Simulation summary

crystal & space group & system & functional & remark & result \\
\hline
Ca1 Ga2 Sc1 & P4/mmm & - & r2SCAN & - & unscreened Drude plasma energy 4.68 eV; minimum unscreened plasma energy over polarizations 4.24 eV; lowest-energy plasmon 13.29 eV; solar absorptivity of the opaque material 42 %; visible transmittance T_vis at a film thickness of 10 nm 19 %; width of the hyperbolic region 0.00 eV \\
F1 O3 P1 Sn1 & P2_1/c & (010) surface, top layer OF, then Sn, from the bulk band edges & HSE06 & - & surface EA 2.4 eV \\
P2 Pd3 S8 & P-3m1 & - & r2SCAN+rVV10 & - & average on-site force constant of Pd 210 N/m; average on-site force constant of P 376 N/m; average on-site force constant of S 175 N/m \\
Br6 Po1 Rb2 & I4/m & - & r2SCAN+rVV10 & - & energy separation between the two highest valence bands 0.19 eV \\
ZnMn3S4 & Pmn21 & - & r2SCAN & - & net spin moment 0.0 μB per atom \\
VCoRuRh & Pmmm & - & r2SCAN & - & volume scaling exponent of the magnetic moment 2.78; bulk modulus of elasticity 248 GPa \\
Hf1 Te3 & P2_1/m & sodium substitutional on hafnium (NaHf), 1 of 8 replaced & optB88-vdW & doubtful: it includes the strain energy of another functional's geometry & substitutional energy 2.3 eV \\
Au1 Sn3 Y2 & Fmmm & - & r2SCAN & - & plasma frequency 3.29 eV; √⟨v_F²⟩ 5.07 ×10⁵ m/s; ρ·λ 25.6 ×10⁻¹⁶ Ω m²; smallest intraband plasma frequency 2.54 eV; largest intraband plasma frequency 4.32 eV; best-axis ρλ 16.7 ×10⁻¹⁶ Ω m² \\